Simulation summary

When beta-SiB3 is calculated with r2SCAN + SOC, the intrinsic carrier conc. (T = 900 K) is 1.2e+16 cm^-3. We ran r2SCAN + SOC on beryllium cadmium tin phosphide (BeCdSn2P4) [I-4] and found that its intrinsic carrier conc. (T = 600 K) is 5.9e+14 cm^-3 and its intrinsic carrier conc. (T = 900 K) is 5.8e+16 cm^-3. When cadmium oxide (CdO) [P6_3mc] is calculated with r2SCAN + SOC (remark: The undoped crystal's own electrons and holes change the coefficient by 10 μV/K or more up to 10¹⁹ per cm³ at 300 K, up to 10²⁰ at 600 K and up to 10²⁰ at 900 K, and the second set's often at heavier doping and lower temperature too. Those values, of which some even have their sign reversed, hang on the gap, and on giving electrons and holes the same relaxation time. r2SCAN usually makes a gap too narrow), the intrinsic carrier conc. (T = 300 K) is 6.2e+17 cm^-3, the intrinsic carrier conc. (T = 600 K) is 5.3e+18 cm^-3 and the intrinsic carrier conc. (T = 900 K) is 1.6e+19 cm^-3. When ordered Sr0.75Ca0.25Te [Cmmm] is calculated with r2SCAN + SOC, the intrinsic carrier conc. (T = 900 K) is 1e+15 cm^-3.